Q: What does DFT-r2SCAN give for tetragonal Mn1 Pd2 Rh1 in No. 123?
A: The largest local spin moment inside an integration sphere is 4.06 μB.

Task: estimate the r²SCAN+U result for the V_O⁰ defect in triclinic As4 Co1 Li2 O20 Ti4 in No. 1.
Answer: total magnetic moment change ΔM upon vacancy formation 0.00 μB

Task: estimate the HSE06, on the structure from r²SCAN result for tetragonal Ge4 La3 N11 Ti2 in No. 75.
Answer: high-frequency dielectric constant (HSE06) 5.68

Q: What does r²SCAN+rVV10 give for ZnPtF6(01-12) [R-3] deposited on SiC(110) [F-43m]?
A: The work of separation is 2.73 J/m², the shortest distance across the interface is 1.44 Å and the interface dipole barrier is 1.93 eV.

Q: What does r²SCAN+rVV10, against HSE06's band edges give for the H_i defect in trigonal C1 F2 Ho2 in No. 164 (remark: 4f levels left out)?
A: The deepest defect transition level, from the nearer of the VBM and CBM is 0.37 eV, the donor CTL below the CB minimum is 0.37 eV, the defect acceptor level above the valence band edge is 1.55 eV and the formation energy of interstitial H⁺ with the Fermi level at the valence band maximum is -0.63 eV.

Task: estimate the DFT-HSE06 result for trigonal Fe1 Mn13 O22 Si2 in No. 164.
Answer: calculated energy gap for one spin direction 4.18 eV

Q: What does DFT-r2SCAN give for orthorhombic Fe3 Ni3 Rh2 in No. 47?
A: The net magnetization is 1.63 μB per atom.

Task: estimate the DFT-r2SCAN result for CoNi2AuAl4 in R-3m.
Answer: magnitude of the Ni quadrupole coupling constant 3.94 MHz and highest pure quadrupole resonance frequency of nickel 1.97 MHz

Task: estimate the DFT-r2SCAN result for rhombohedral B2 Cd1 O6 Pb1 in No. 148.
Answer: avg. Bader vol. (Pb) 13.5 Å³, avg. Bader vol. (Cd) 14.1 Å³, avg. Bader vol. (B) 1.6 Å³ and avg. Bader vol. (O) 13.7 Å³

Task: estimate the DFT-r2SCAN result for orthorhombic Al6 La3 Pt5 in No. 59.
Answer: plasma frequency 3.06 eV, square root of the mean-square Fermi velocity 3.52 ×10⁵ m/s, λ × ρ0 20.6 ×10⁻¹⁶ Ω m², minimum plasma frequency 1.77 eV, largest principal value of ωp 4.38 eV and resistivity × MFP along the best axis 11.0 ×10⁻¹⁶ Ω m²

Q: What does DFT-r2SCAN give for Ti3Ni2 in Pmmm?
A: The volume is 14.1 Å³ per atom.

Q: What does r²SCAN+rVV10 give for RbGd2CuSe4 in Cmcm?
A: The largest phonon frequency in the Brillouin zone is 213 cm⁻¹, the highest LO phonon frequency at Γ is 212 cm⁻¹, the average phonon frequency ⟨ω⟩ is 121 cm⁻¹, the Debye temperature ΘD based on the mean phonon frequency ⟨ω⟩ is 232 K, the maximum phonon gap width Δω_max is 0 cm⁻¹ and the energy of zero-point lattice vibrations is 22.5 meV per atom.

Q: What does r²SCAN with HSE06 band edges give for the La_Sr defect in rhombohedral Al1 B6 O18 Sr6 Y1 in No. 148 (Δμ at the growth limit of lowest defect ΔHf) (remark: further charges may be stable)?
A: The E_form (EF at midgap) is -0.43 eV.

Task: estimate the DFT-r2SCAN result for hexagonal Ca2 Si5 Sr2 Zn3 in No. 187.
Answer: magnitude of the Ca quadrupole coupling constant 0.185 MHz and highest pure quadrupole resonance frequency of calcium 0.040 MHz

Task: estimate the r²SCAN+rVV10 result for monoclinic Cu2 K2 Se4 Th1 in No. 12.
Answer: magnitude of the Cu quadrupole coupling constant 7.92 MHz, highest pure quadrupole resonance frequency of copper 4.09 MHz, principal EFG component Vzz at the Th site 9.12 ×10²¹ V/m², Th-site field-gradient asymmetry parameter 0.31, magnitude of the Th quadrupole coupling constant 685 MHz and highest pure quadrupole resonance frequency of thorium 202 MHz

Task: estimate the DFT-HSE06 result for Cu on Ga's site next to Te on As's site in zinc-blende GaAs in F-43m.
Answer: acceptor level (-/0) above Ev 0.22 eV and acceptor level (-/0) below Ec 1.13 eV

Task: estimate the SCAN+rVV10 result for Pd3TeS5 in Cm.
Answer: E_f -0.35 eV/atom

Task: estimate the r²SCAN+rVV10 result for monoclinic ordered Ba0.5Sr1.5Pt in No. 12.
Answer: elastic tensor component C44 8.5 GPa, elastic tensor component C55 8.3 GPa, elastic tensor component C66 11.3 GPa, elastic tensor component C15 4.0 GPa, elastic tensor component C25 1.1 GPa and elastic tensor component C35 5.5 GPa

Task: estimate the DFT-r2SCAN result for tetragonal O4 Sc1 Sr2 in No. 139.
Answer: real dielectric function ε1(633 nm) 0.58 and imaginary relative permittivity (2nk) at 633 nm 0.43

Task: estimate the the Boltzmann equation for a metal (r²SCAN, scaled by Ziman's formula, with PBEsol's spin-orbit correction) result for tetragonal B4 Co4 Ta1 Y1 in No. 123.
Answer: r2SCAN Ziman electron-phonon resistivity at 77 K, SOC-corrected where applicable 3.40 uOhm cm

Q: What does r²SCAN+rVV10 give for rhombohedral Cr1 Np3 Rb3 Se8 in No. 166?
A: The volume is 31.7 Å³ per atom.

Task: estimate the DFT-r2SCAN result for a neutral O vacancy in YAG (Y3Al5O12) in Ia-3d (O-rich).
Answer: unrelaxed formation energy E_f 7.13 eV and variation of the total magnetic moment 0.0 μB

Task: estimate the DFT-r2SCAN result for RbMnIO6 in P312.
Answer: E_hull 0.0 meV per atom, cohesion energy 3.72 eV/atom, density 4.29 g/cm3 and formation energy E_f calculated with spin–orbit coupling (SOC) -1.230 eV/atom

Task: estimate the DFT-r2SCAN result for orthorhombic Ho1 P1 S1 in No. 62 (evaluated at temperature T = 300 K).
Answer: median group velocity of heat-carrying phonons along the direction of highest thermal conductivity 1.8 km s⁻¹ and median heat-carrier lifetime in the most thermally conductive direction 13 ps